DFT results

Task: estimate the a learned potential, harmonic, on a structure that the potential relaxed and DFT didn't result for NaTlS<sub>2</sub>O<sub>6</sub> (space group No. 160).
Answer: ω<sub>upper</sub>/ω<sub>lower</sub> of the lowest phonon gap (MLIP, 1 if none) 1.27, zero-point vibrational energy (ZPVE) from a machine-learning interatomic potential 82.3 meV per atom and harmonic lattice entropy at 298 K from ML force field phonons 250 J/(mol K)

Q: What does a learned potential, harmonic, on a structure that the potential relaxed and DFT didn't give for CsTa(PO4)2 (space group P21/m)?
A: The ω<sub>upper</sub>/ω<sub>lower</sub> of the lowest phonon gap (MLIP, 1 if none) is 1.14, the zero-point vibrational energy (ZPVE) from a machine-learning interatomic potential is 88.0 meV per atom and the harmonic lattice entropy at 298 K from ML force field phonons is 245 J/(mol K).

Task: estimate the a learned potential, harmonic, on a structure that the potential relaxed and DFT didn't result for ScZr<sub>2</sub>Ga<sub>2</sub> (space group No. 127).
Answer: ω<sub>upper</sub>/ω<sub>lower</sub> of the lowest phonon gap (MLIP, 1 if none) 1, zero-point vibrational energy (ZPVE) from a machine-learning interatomic potential 29.9 meV per atom and harmonic lattice entropy at 298 K from ML force field phonons 167.5 J/(mol K)

Task: estimate the a learned potential, harmonic, on a structure that the potential relaxed and DFT didn't result for ZnBe<sub>4</sub>S<sub>5</sub> (space group No. 44).
Answer: ω<sub>upper</sub>/ω<sub>lower</sub> of the lowest phonon gap (MLIP, 1 if none) 1.27, zero-point vibrational energy (ZPVE) from a machine-learning interatomic potential 69.3 meV per atom and harmonic lattice entropy at 298 K from ML force field phonons 173 J/(mol K)

Task: estimate the a learned potential, harmonic, on a structure that the potential relaxed and DFT didn't result for Ag<sub>2</sub>HgF<sub>4</sub> (space group No. 96).
Answer: ω<sub>upper</sub>/ω<sub>lower</sub> of the lowest phonon gap (MLIP, 1 if none) 1.17, zero-point vibrational energy (ZPVE) from a machine-learning interatomic potential 31.3 meV per atom and harmonic lattice entropy at 298 K from ML force field phonons 270.2 J/(mol K)

Q: What does a learned potential, harmonic, on a structure that the potential relaxed and DFT didn't give for RbNaSiO<sub>3</sub> (space group No. 4)?
A: The ω<sub>upper</sub>/ω<sub>lower</sub> of the lowest phonon gap (MLIP, 1 if none) is 1.07, the zero-point vibrational energy (ZPVE) from a machine-learning interatomic potential is 70.6 meV per atom and the harmonic lattice entropy at 298 K from ML force field phonons is 139.2 J/(mol K).

Task: estimate the a learned potential, harmonic, on a structure that the potential relaxed and DFT didn't result for Sc3Mg2In (space group P-3m1) (element: Mg).
Answer: ω<sub>upper</sub>/ω<sub>lower</sub> of the lowest phonon gap (MLIP, 1 if none) 1.14, zero-point vibrational energy (ZPVE) from a machine-learning interatomic potential 32.3 meV per atom, harmonic lattice entropy at 298 K from ML force field phonons 195.6 J/(mol K), MLIP-predicted mean magnesium phonon frequency 221 cm⁻¹ and one-dimensional root-mean-square displacement of magnesium at 298 K (MLIP) 0.105 angstrom

Task: estimate the a learned potential, harmonic, on a structure that the potential relaxed and DFT didn't result for ZrTiTc (space group No. 107).
Answer: ω<sub>upper</sub>/ω<sub>lower</sub> of the lowest phonon gap (MLIP, 1 if none) 1, zero-point vibrational energy (ZPVE) from a machine-learning interatomic potential 31.0 meV per atom and harmonic lattice entropy at 298 K from ML force field phonons 97.5 J/(mol K)